Computed values

3R-InSe by MS2 → unit cell volume (hexagonal axes, 12 atoms) 368.9 Å³
intermetallic Cr2Mn3Al (P4/mmm, No. 123) by r2SCAN meta-GGA → cell volume 67.30 Å³, number of atoms in the cell 6
SiSn (P63mc, No. 186) by DFT (PBE) → volume of the unit cell 111.2 Å³, number of formula units Z 2, volume per atom 27.79 Å³
aluminum sulfide Al2S3 (C2/m, No. 12) by rVV10 → cell volume V 454.4 Å³, number of atoms in the cell 20